Simulation summary

BaSbS2F [P-1] by r2SCAN+rVV10 → electron effective mass at 2° from the b axis 0.24 m0, effective mass of electrons along the crystallographic a axis 0.96 m0
Li2C5O5·2H2O [C2/c] by r2SCAN+rVV10 → effective electron mass at 2° to the c direction 4.6 m0, m_e*[010] 9.4 m0
Hg3RuO2F6 [P-3m1] by r2SCAN+rVV10 → ab-plane effective electron mass 24 m0
HfZrNi2Sn2 [Pm] by r²SCAN → m_e*[010] 0.58 m0, m_e* perpendicular to that axis 0.59 m0
C2H12N2O7P2 [P-1] by r2SCAN+rVV10 → electron effective mass along a direction 17° from the reciprocal axis c* 0.64 m0, electron effective mass along a direction 11° from [100] 0.81 m0, conduction-band effective mass 17° off the ac-plane normal 0.87 m0
PbPtNpO6 [P-31c] by r²SCAN → ab-plane effective electron mass 7.5 m0
RbKHF [R3m] by r²SCAN → ab-plane effective electron mass 0.57 m0, conduction-band effective mass along c 0.54 m0
BaLaBS4 [P21/m] by r²SCAN → m_e*[010] 0.83 m0, effective electron mass at 3° to the c direction 0.95 m0, effective mass of conduction electrons along a direction inclined 3° to the reciprocal lattice vector a* 1.9 m0